First-principles data

orthorhombic LiSc3S4 (Cmmm, #65) by r²SCAN → theoretical density 3.18 g cm⁻³, formation energy with respect to competing phases -2 meV/atom, DOS(EF) 0.36 per eV per atom